| Crystal | Space group | Method | Mean distance from the Cd site to its 4 nearest neighbours [Å] |
|---|---|---|---|
| CdHgTeSe | Cm | DFT (r2SCAN) | 2.737 |